Sr2Ca2Bi2Se (space group I4/mmm), electrons by r2SCAN + spin-orbit coupling (remark: The undoped crystal's own electrons and holes change the coefficient by 10 μV/K or more up to 10¹⁸ per cm³ at 900 K, and the second set's often at heavier doping and lower temperature too. Those values hang on the gap, and on giving electrons and holes the same relaxation time. r2SCAN usually makes a gap too narrow. HSE06 gives these bands a gap of 0.48 eV) -> Seebeck coefficient S at T = 300 K and doping concentration 1e+18 cm⁻³ -334 μV/K, Seebeck coefficient S at T = 300 K and doping concentration 1e+19 cm⁻³ -169 μV/K, Seebeck coefficient S at T = 300 K and doping concentration 1e+20 cm⁻³ -57 μV/K, Seebeck coefficient S at T = 300 K and doping concentration 1e+21 cm⁻³ -41 μV/K
α-mercury sulfide, n-type conduction by r2SCAN + spin-orbit coupling -> Seebeck coefficient S at T = 300 K and doping concentration 1e+18 cm⁻³ -429 μV/K, Seebeck coefficient S at T = 300 K and doping concentration 1e+19 cm⁻³ -234 μV/K, Seebeck coefficient S at T = 300 K and doping concentration 1e+20 cm⁻³ -74 μV/K, Seebeck coefficient S at T = 300 K and doping concentration 1e+21 cm⁻³ -32 μV/K
Ag$_2$CdSiSe$_3$S (space group Cm), hole carriers by HSE06 + spin-orbit coupling -> Seebeck coefficient S at T = 300 K and doping concentration 1e+18 cm⁻³ 524 μV/K, Seebeck coefficient S at T = 300 K and doping concentration 1e+19 cm⁻³ 329 μV/K, Seebeck coefficient S at T = 300 K and doping concentration 1e+20 cm⁻³ 159 μV/K, Seebeck coefficient S at T = 300 K and doping concentration 1e+21 cm⁻³ 60 μV/K
c-boron arsenide, hole carriers by r2SCAN + spin-orbit coupling -> Seebeck coefficient S at T = 300 K and doping concentration 1e+18 cm⁻³ 426 μV/K, Seebeck coefficient S at T = 300 K and doping concentration 1e+19 cm⁻³ 237 μV/K, Seebeck coefficient S at T = 300 K and doping concentration 1e+20 cm⁻³ 96 μV/K, Seebeck coefficient S at T = 300 K and doping concentration 1e+21 cm⁻³ 31 μV/K
Ag$_2$Al$_2$Te$_3$Se (space group C2), n-type conduction by HSE06 + spin-orbit coupling -> Seebeck coefficient S at T = 300 K and doping concentration 1e+18 cm⁻³ -258 μV/K, Seebeck coefficient S at T = 300 K and doping concentration 1e+19 cm⁻³ -97 μV/K, Seebeck coefficient S at T = 300 K and doping concentration 1e+20 cm⁻³ -26 μV/K
MgMoO4·H2O (space group P-1), holes by r2SCAN + spin-orbit coupling (remark: The holes are so heavy that they may hop rather than move in bands, which the calculation assumes) -> Seebeck coefficient S at T = 300 K and doping concentration 1e+18 cm⁻³ 791 μV/K, Seebeck coefficient S at T = 300 K and doping concentration 1e+19 cm⁻³ 593 μV/K, Seebeck coefficient S at T = 300 K and doping concentration 1e+20 cm⁻³ 395 μV/K, Seebeck coefficient S at T = 300 K and doping concentration 1e+21 cm⁻³ 199 μV/K
B1 holmium phosphide, n-type conduction by HSE -> Seebeck coefficient S at T = 300 K and doping concentration 1e+18 cm⁻³ -5 μV/K, Seebeck coefficient S at T = 300 K and doping concentration 1e+19 cm⁻³ -5 μV/K, Seebeck coefficient S at T = 300 K and doping concentration 1e+20 cm⁻³ -7 μV/K, Seebeck coefficient S at T = 300 K and doping concentration 1e+21 cm⁻³ -16 μV/K
AgBi$_2$S$_3$Cl (space group P2$_1$/m), hole carriers by r2SCAN + spin-orbit coupling (remark: The undoped crystal's own electrons and holes change the coefficient by 10 μV/K or more up to 10¹⁸ per cm³ at 600 K and up to 10¹⁹ at 900 K, and the second set's often at heavier doping and lower temperature too. Those values hang on the gap, and on giving electrons and holes the same relaxation time. r2SCAN usually makes a gap too narrow. HSE06 gives these bands a gap of 1.16 eV) -> Seebeck coefficient S at T = 300 K and doping concentration 1e+18 cm⁻³ 645 μV/K, Seebeck coefficient S at T = 300 K and doping concentration 1e+19 cm⁻³ 447 μV/K, Seebeck coefficient S at T = 300 K and doping concentration 1e+20 cm⁻³ 253 μV/K, Seebeck coefficient S at T = 300 K and doping concentration 1e+21 cm⁻³ 83 μV/K
Cd$_2$Sn$_2$SbAs$_3$ (space group C2), n-type conduction by HSE06 + spin-orbit coupling -> Seebeck coefficient S at T = 300 K and doping concentration 1e+18 cm⁻³ -77 μV/K, Seebeck coefficient S at T = 300 K and doping concentration 1e+19 cm⁻³ -33 μV/K
rhombohedral boron carbide, n-type conduction by r2SCAN + spin-orbit coupling -> Seebeck coefficient S at T = 300 K and doping concentration 1e+18 cm⁻³ -666 μV/K, Seebeck coefficient S at T = 300 K and doping concentration 1e+19 cm⁻³ -468 μV/K, Seebeck coefficient S at T = 300 K and doping concentration 1e+20 cm⁻³ -274 μV/K, Seebeck coefficient S at T = 300 K and doping concentration 1e+21 cm⁻³ -108 μV/K
SrZr4(PO4)6 (space group R-3), electrons by r2SCAN + spin-orbit coupling (remark: The electrons are so heavy that they may hop rather than move in bands, which the calculation assumes) -> Seebeck coefficient S at T = 300 K and doping concentration 1e+18 cm⁻³ -727 μV/K, Seebeck coefficient S at T = 300 K and doping concentration 1e+19 cm⁻³ -529 μV/K, Seebeck coefficient S at T = 300 K and doping concentration 1e+20 cm⁻³ -330 μV/K, Seebeck coefficient S at T = 300 K and doping concentration 1e+21 cm⁻³ -123 μV/K
SrCuSb (space group P6$_3$/mmc), n-type conduction by r2SCAN + spin-orbit coupling (remark: The undoped crystal's own electrons and holes change the coefficient by 10 μV/K or more up to 10²⁰ per cm³ at 300 K, up to 10²⁰ at 600 K and up to 10²¹ at 900 K, and the second set's often at heavier doping and lower temperature too. Those values, of which some even have their sign reversed, hang on the overlap, and on giving electrons and holes the same relaxation time. r2SCAN can close a real gap. HSE06 gives these bands a gap of 0.23 eV) -> Seebeck coefficient S at T = 300 K and doping concentration 1e+19 cm⁻³ -32 μV/K, Seebeck coefficient S at T = 300 K and doping concentration 1e+20 cm⁻³ -148 μV/K, Seebeck coefficient S at T = 300 K and doping concentration 1e+21 cm⁻³ -88 μV/K
ullmannite-type IrSbSe (space group P2$_1$3), n-type conduction by r2SCAN + spin-orbit coupling (remark: The undoped crystal's own electrons and holes change the coefficient by 10 μV/K or more up to 10¹⁸ per cm³ at 900 K, and the second set's often at heavier doping and lower temperature too. Those values hang on the gap, and on giving electrons and holes the same relaxation time. r2SCAN usually makes a gap too narrow. HSE06 gives these bands a gap of 1.82 eV) -> Seebeck coefficient S at T = 300 K and doping concentration 1e+18 cm⁻³ -666 μV/K, Seebeck coefficient S at T = 300 K and doping concentration 1e+19 cm⁻³ -468 μV/K, Seebeck coefficient S at T = 300 K and doping concentration 1e+20 cm⁻³ -275 μV/K, Seebeck coefficient S at T = 300 K and doping concentration 1e+21 cm⁻³ -114 μV/K
MgCd$_7$Te$_8$ (space group F$\bar{4}$3m), hole carriers by HSE06 + spin-orbit coupling -> Seebeck coefficient S at T = 300 K and doping concentration 1e+18 cm⁻³ 473 μV/K, Seebeck coefficient S at T = 300 K and doping concentration 1e+19 cm⁻³ 279 μV/K, Seebeck coefficient S at T = 300 K and doping concentration 1e+20 cm⁻³ 111 μV/K, Seebeck coefficient S at T = 300 K and doping concentration 1e+21 cm⁻³ 29 μV/K
C6H4AgN5 (space group P-1), electron transport by r2SCAN + spin-orbit coupling (remark: The electrons are so heavy that they may hop rather than move in bands, which the calculation assumes) -> Seebeck coefficient S at T = 300 K and doping concentration 1e+18 cm⁻³ -706 μV/K, Seebeck coefficient S at T = 300 K and doping concentration 1e+19 cm⁻³ -508 μV/K, Seebeck coefficient S at T = 300 K and doping concentration 1e+20 cm⁻³ -310 μV/K, Seebeck coefficient S at T = 300 K and doping concentration 1e+21 cm⁻³ -113 μV/K
half-Heusler DyNiSb, hole carriers by HSE -> Seebeck coefficient S at T = 300 K and doping concentration 1e+18 cm⁻³ 445 μV/K, Seebeck coefficient S at T = 300 K and doping concentration 1e+19 cm⁻³ 251 μV/K, Seebeck coefficient S at T = 300 K and doping concentration 1e+20 cm⁻³ 91 μV/K, Seebeck coefficient S at T = 300 K and doping concentration 1e+21 cm⁻³ 23 μV/K
tungsten aluminum boride (space group Cmcm), n-type conduction by HSE06 + spin-orbit coupling -> Seebeck coefficient S at T = 300 K and doping concentration 1e+18 cm⁻³ -16 μV/K, Seebeck coefficient S at T = 300 K and doping concentration 1e+19 cm⁻³ -16 μV/K, Seebeck coefficient S at T = 300 K and doping concentration 1e+20 cm⁻³ -16 μV/K, Seebeck coefficient S at T = 300 K and doping concentration 1e+21 cm⁻³ -16 μV/K
La3TiAs5 (space group P63/mcm), electrons by HSE06 + spin-orbit coupling -> Seebeck coefficient S at T = 300 K and doping concentration 1e+18 cm⁻³ 9 μV/K, Seebeck coefficient S at T = 300 K and doping concentration 1e+19 cm⁻³ 9 μV/K, Seebeck coefficient S at T = 300 K and doping concentration 1e+20 cm⁻³ 9 μV/K, Seebeck coefficient S at T = 300 K and doping concentration 1e+21 cm⁻³ 11 μV/K
Ag6CrSiO8 (space group I41/amd), electrons by r2SCAN + spin-orbit coupling (remark: The undoped crystal's own electrons and holes change the coefficient by 10 μV/K or more up to 10²⁰ per cm³ at 300 K, up to 10²⁰ at 600 K and up to 10²⁰ at 900 K, and the second set's often at heavier doping and lower temperature too. Those values hang on the gap, and on giving electrons and holes the same relaxation time. r2SCAN can close a real gap. HSE06 gives these bands a gap of 0.68 eV) -> Seebeck coefficient S at T = 300 K and doping concentration 1e+18 cm⁻³ -29 μV/K, Seebeck coefficient S at T = 300 K and doping concentration 1e+19 cm⁻³ -36 μV/K, Seebeck coefficient S at T = 300 K and doping concentration 1e+20 cm⁻³ -66 μV/K, Seebeck coefficient S at T = 300 K and doping concentration 1e+21 cm⁻³ -21 μV/K
Tl$_2$PbCr$_2$O$_8$ (space group R$\bar{3}$m), n-type conduction by HSE06 + spin-orbit coupling -> Seebeck coefficient S at T = 300 K and doping concentration 1e+18 cm⁻³ -594 μV/K, Seebeck coefficient S at T = 300 K and doping concentration 1e+19 cm⁻³ -396 μV/K, Seebeck coefficient S at T = 300 K and doping concentration 1e+20 cm⁻³ -200 μV/K, Seebeck coefficient S at T = 300 K and doping concentration 1e+21 cm⁻³ -40 μV/K
AgInF$_4$ (space group P2$_1$/c), hole carriers by HSE06 + spin-orbit coupling -> Seebeck coefficient S at T = 300 K and doping concentration 1e+18 cm⁻³ 705 μV/K, Seebeck coefficient S at T = 300 K and doping concentration 1e+19 cm⁻³ 507 μV/K, Seebeck coefficient S at T = 300 K and doping concentration 1e+20 cm⁻³ 310 μV/K, Seebeck coefficient S at T = 300 K and doping concentration 1e+21 cm⁻³ 125 μV/K
2H-tungsten disulfide (space group P6$_3$/mmc), n-type conduction by r2SCAN + spin-orbit coupling (remark: The undoped crystal's own electrons and holes change the coefficient by 10 μV/K or more up to 10¹⁸ per cm³ at 900 K, and the second set's often at heavier doping and lower temperature too. Those values hang on the gap, and on giving electrons and holes the same relaxation time. r2SCAN usually makes a gap too narrow. HSE06 gives these bands a gap of 1.51 eV) -> Seebeck coefficient S at T = 300 K and doping concentration 1e+18 cm⁻³ -577 μV/K, Seebeck coefficient S at T = 300 K and doping concentration 1e+19 cm⁻³ -380 μV/K, Seebeck coefficient S at T = 300 K and doping concentration 1e+20 cm⁻³ -194 μV/K, Seebeck coefficient S at T = 300 K and doping concentration 1e+21 cm⁻³ -75 μV/K
Ba$_2$La(CO$_3$)$_3$F (space group P2$_1$/m), n-type conduction by r2SCAN + spin-orbit coupling (remark: The electrons are so heavy that they may hop rather than move in bands, which the calculation assumes) -> Seebeck coefficient S at T = 300 K and doping concentration 1e+18 cm⁻³ -857 μV/K, Seebeck coefficient S at T = 300 K and doping concentration 1e+19 cm⁻³ -658 μV/K, Seebeck coefficient S at T = 300 K and doping concentration 1e+20 cm⁻³ -460 μV/K, Seebeck coefficient S at T = 300 K and doping concentration 1e+21 cm⁻³ -262 μV/K
calcium gallogermanate (space group C2), n-type conduction by HSE06 + spin-orbit coupling -> Seebeck coefficient S at T = 300 K and doping concentration 1e+18 cm⁻³ -371 μV/K, Seebeck coefficient S at T = 300 K and doping concentration 1e+19 cm⁻³ -183 μV/K, Seebeck coefficient S at T = 300 K and doping concentration 1e+20 cm⁻³ -54 μV/K
TmP (space group Fm-3m), holes by r2SCAN + spin-orbit coupling (remark: The undoped crystal's own electrons and holes change the coefficient by 10 μV/K or more up to 10²¹ per cm³ at 300 K, up to 10²¹ at 600 K and up to 10²¹ at 900 K, and the second set's often at heavier doping and lower temperature too. Those values, of which some even have their sign reversed, hang on the overlap, and on giving electrons and holes the same relaxation time. r2SCAN can close a real gap. In the DFT code and without spin-orbit coupling, HSE06 gives these bands no gap) -> Seebeck coefficient S at T = 300 K and doping concentration 1e+18 cm⁻³ -5 μV/K, Seebeck coefficient S at T = 300 K and doping concentration 1e+19 cm⁻³ -5 μV/K, Seebeck coefficient S at T = 300 K and doping concentration 1e+20 cm⁻³ -4 μV/K, Seebeck coefficient S at T = 300 K and doping concentration 1e+21 cm⁻³ 8 μV/K
VFeRuAl (space group F$\bar{4}$3m), hole carriers by r2SCAN + spin-orbit coupling (remark: The undoped crystal's own electrons and holes change the coefficient by 10 μV/K or more up to 10²⁰ per cm³ at 300 K, up to 10²¹ at 600 K and up to 10²¹ at 900 K, and the second set's often at heavier doping and lower temperature too. Those values, of which some even have their sign reversed, hang on the overlap, and on giving electrons and holes the same relaxation time. HSE06 gives these bands a gap of 0.71 eV) -> Seebeck coefficient S at T = 300 K and doping concentration 1e+18 cm⁻³ -3 μV/K, Seebeck coefficient S at T = 300 K and doping concentration 1e+19 cm⁻³ -2 μV/K, Seebeck coefficient S at T = 300 K and doping concentration 1e+20 cm⁻³ 7 μV/K, Seebeck coefficient S at T = 300 K and doping concentration 1e+21 cm⁻³ 41 μV/K
OsSi2 (space group C2/m), holes by HSE06 + spin-orbit coupling -> Seebeck coefficient S at T = 300 K and doping concentration 1e+18 cm⁻³ 449 μV/K, Seebeck coefficient S at T = 300 K and doping concentration 1e+19 cm⁻³ 384 μV/K, Seebeck coefficient S at T = 300 K and doping concentration 1e+20 cm⁻³ 194 μV/K, Seebeck coefficient S at T = 300 K and doping concentration 1e+21 cm⁻³ 40 μV/K
Sr$_2$BN$_2$F (space group Pnma), n-type conduction by HSE06 + spin-orbit coupling -> Seebeck coefficient S at T = 300 K and doping concentration 1e+18 cm⁻³ -392 μV/K, Seebeck coefficient S at T = 300 K and doping concentration 1e+19 cm⁻³ -203 μV/K, Seebeck coefficient S at T = 300 K and doping concentration 1e+20 cm⁻³ -62 μV/K
zirconium(IV) nitride (space group Pnma), hole carriers by HSE06 + spin-orbit coupling -> Seebeck coefficient S at T = 300 K and doping concentration 1e+18 cm⁻³ 465 μV/K, Seebeck coefficient S at T = 300 K and doping concentration 1e+19 cm⁻³ 271 μV/K, Seebeck coefficient S at T = 300 K and doping concentration 1e+20 cm⁻³ 111 μV/K, Seebeck coefficient S at T = 300 K and doping concentration 1e+21 cm⁻³ 42 μV/K
MgP4 (space group P21/c), holes by r2SCAN + spin-orbit coupling (remark: The undoped crystal's own electrons and holes change the coefficient by 10 μV/K or more up to 10¹⁹ per cm³ at 900 K, and the second set's often at heavier doping and lower temperature too. Those values hang on the gap, and on giving electrons and holes the same relaxation time. r2SCAN usually makes a gap too narrow. HSE06 gives these bands a gap of 1.20 eV) -> Seebeck coefficient S at T = 300 K and doping concentration 1e+18 cm⁻³ 438 μV/K, Seebeck coefficient S at T = 300 K and doping concentration 1e+19 cm⁻³ 255 μV/K, Seebeck coefficient S at T = 300 K and doping concentration 1e+20 cm⁻³ 152 μV/K, Seebeck coefficient S at T = 300 K and doping concentration 1e+21 cm⁻³ 57 μV/K
colquiriite-type LiCaGaF$_6$, hole carriers by HSE06 + spin-orbit coupling (remark: The holes are so heavy that they may hop rather than move in bands, which the calculation assumes) -> Seebeck coefficient S at T = 300 K and doping concentration 1e+18 cm⁻³ 882 μV/K, Seebeck coefficient S at T = 300 K and doping concentration 1e+19 cm⁻³ 684 μV/K, Seebeck coefficient S at T = 300 K and doping concentration 1e+20 cm⁻³ 486 μV/K, Seebeck coefficient S at T = 300 K and doping concentration 1e+21 cm⁻³ 290 μV/K
TlAgS (space group Pnma), n-type conduction by r2SCAN + spin-orbit coupling (remark: The undoped crystal's own electrons and holes change the coefficient by 10 μV/K or more up to 10¹⁸ per cm³ at 600 K and up to 10¹⁹ at 900 K, and the second set's often at heavier doping and lower temperature too. Those values hang on the gap, and on giving electrons and holes the same relaxation time. r2SCAN usually makes a gap too narrow. HSE06 gives these bands a gap of 0.98 eV) -> Seebeck coefficient S at T = 300 K and doping concentration 1e+18 cm⁻³ -410 μV/K, Seebeck coefficient S at T = 300 K and doping concentration 1e+19 cm⁻³ -215 μV/K, Seebeck coefficient S at T = 300 K and doping concentration 1e+20 cm⁻³ -60 μV/K